First-principles data

According to PBE, HfZr3Se8 (Pmm2) has a unit cell volume of 290.2 Å³ and a number of atoms in the cell of 12.
According to r²SCAN+rVV10, triclinic NiHfSe₄ (#2) has a unit cell volume of 648.6 Å³ and a number of atoms in the cell of 30.
According to PET-MAD-S 1.6 (machine-learned potential), monoclinic Nb₅Ir (#12) has a unit cell volume (12 atoms) of 208.6 Å³ and a volume per atom of 17.39 Å³.
According to PET-MAD-S 1.6 (machine-learned potential), In3PAsSb (Cm) has a unit cell volume (12 atoms) of 353.1 Å³.
At the PET-OMat-S (machine-learned potential) level, trigonal Y₂Co₄In₃ (#164) shows a unit cell volume of 160.5 Å³, a number of atoms in the cell of 9 and a volume per atom of 17.84 Å³.
At the PBEsol level, orthorhombic Sr₂Ag₃ (#71) shows a unit cell volume of 262.4 Å³ and a number of atoms in the cell of 10.
According to r²SCAN+rVV10, tetragonal Ba₃Te₂Cl (#139) has a unit cell volume (Z = 2) of 475.8 Å³.
According to r²SCAN+U, tetragonal CaMn₂F₆ (#139) has a unit cell volume (Z = 2) of 218.7 Å³ and a volume per atom of 12.15 Å³.
At the r²SCAN+rVV10 level, orthorhombic Bi₂MgHfO₈ (#44) shows a unit cell volume (24 atoms) of 304.1 Å³.
According to PET-OMat-S (machine-learned potential), cubic rubidium hexabromostannate(IV) has a unit cell volume of 1342 Å³ and a number of atoms in the cell of 36.
According to PET-MAD-S 1.6 (machine-learned potential), Pb3HgVP4 (P-43m) has a unit cell volume of 246.0 Å³ and a number of atoms in the cell of 9.
According to r2SCAN, monoclinic SiB₂O₅ (#5) has a unit cell volume of 226.9 Å³ and a number of atoms in the cell of 16.
At the PBEsol level, monoclinic Ga₄Al₄As₆BiSb (#6) shows a unit cell volume (16 atoms) of 394.2 Å³.
According to PBEsol, tetragonal BeCdSnPbAs₄ (#82) has a unit cell volume of 404.6 Å³ and a number of atoms in the cell of 16.
According to r²SCAN+U, rhombohedral CaZn₇Ni₈O₁₆ (#166) has a unit cell volume (hexagonal axes, Z = 3) of 927.4 Å³.
According to PBEsol, rhombohedral IrCo₇ (#166) has a unit cell volume (hexagonal axes) of 266.5 Å³, a number of formula units Z of 3 and a volume per atom of 11.10 Å³.